formula & symmetry & functional & remark & magnetic moment [μB/formula unit] \\
\hline
triclinic CdNaBSe3 & P-1 & r²SCANh & - & 0.00 \\
orthorhombic VNa2Cl4 & Cmmm & r²SCAN+U & - & 0.00 \\
Ag6Hg2ZrTiNb6O24 & R3 & r²SCANh & - & 0.00 \\
triclinic RuMg2LuO6 & P1 & r²SCAN & - & 0.00 \\
orthorhombic Ni6MnV & Pmm2 & PBEsol & another spin order may be lower & 3.57 \\
orthorhombic GaIn2TlTe4 & I222 & r²SCAN+rVV10 & - & 0.00 \\
orthorhombic ZnCd2MgO4 & Imma & HSE06 & - & 0.00 \\
orthorhombic Fe5LaP3 & Cmcm & r²SCAN & - & 12.46 \\
EuCdGeSe4 & Ama2 & BLYP & in its own antiferromagnetic order & 0.00 \\
Cs2ZrSnTe4 & Ama2 & r²SCAN+rVV10 & - & 0.00 \\
rock-salt ZrB & - & r²SCAN & - & 0.00 \\
tetragonal Fe2MnB & I-4 & r²SCAN & - & 7.44 \\
orthorhombic AuAgLa3 & Cmcm & r²SCAN & - & 0.00 \\
rhombohedral Co3Fe3S8 & R-3m & WC & another spin order may be lower & 3.21 \\
IrCo8 & I4/mmm & HSE06 & - & 16.34 \\
orthorhombic MoZnO4 & Cmcm & r²SCAN & - & 0.00 \\
monoclinic Ag3Ru2As5 & P2_1/c & r²SCAN+rVV10 & - & 0.00 \\
TiMnFe4 & F-43m & r²SCAN & doubtful & 11.38 \\
Zr2Cr3Si5 & P-4m2 & r²SCAN & - & 0.00 \\
chalcopyrite CuBSe2 & I-42d & r²SCAN & - & 0.00 \\
monoclinic H2InFeO4 & Pm & LDA & - & 0.00 \\
tetragonal Sn2Co2NbTi & P-4m2 & PBEsol & - & 0.00 \\
cubic AlIrLi2 & F-43m & PBE & - & 0.00 \\
monoclinic V3CrTlO8 & Cm & r²SCAN+U & the magnetic order is undecided & 6.00 \\
cubic Ni3Cu & Pm-3m & r²SCAN & doubtful & 1.69 \\
hexagonal Bi3Sc10Te3 & P-62m & r²SCAN+rVV10 & - & 0.00 \\
hexagonal Sn2Co2Ni & P-6m2 & LDA & not the ground state & 1.73 \\
monoclinic Au3BaSi2 & C2/m & r²SCAN & - & 0.00 \\
ErYRu2 & Fm-3m & r²SCAN & 4f moments left out & 0.00 \\
tetragonal InPd5P & P4/mmm & r²SCAN & - & 0.00 \\
rhombohedral Sc5Cu3S4 & R-3m & r²SCAN & - & 0.00 \\
monoclinic PuCuBr5 & C2/c & r²SCAN+U+rVV10 & - & 4.00 \\